{"formula": "tetragonal F2MnSn2Te2", "sg": "P-4m2", "xc": "PBEsol", "unit-cell volume [Å³]": 156.6, "number of atoms in the cell": 7}
{"formula": "rhombohedral Hf2InO", "sg": "R3m", "xc": "PBEsol", "unit-cell volume (hexagonal axes, 12 atoms) [Å³]": 197.2, "volume per atom [Å³]": 16.44}